Calculated properties

DFT-r2SCAN run on FeAl3Si2 (space group Pbcn) finished: thermal expansion at 300 K (a) = 9.8 ppm/K, thermal expansion at 300 K (b) = 9.9 ppm/K, thermal expansion at 300 K (c) = 11.6 ppm/K
DFT-r2SCAN run on CuAlTeSe (space group Cc) finished: thermal expansion at 300 K (a) = 11.8 ppm/K, thermal expansion at 300 K (b) = 12.1 ppm/K, thermal expansion at 300 K (c) = 6.9 ppm/K
DFT-r2SCAN run on Ta5B6 (space group Cmmm) finished: thermal expansion at 300 K (a) = 3.9 ppm/K, thermal expansion at 300 K (b) = 5.7 ppm/K, thermal expansion at 300 K (c) = 5.8 ppm/K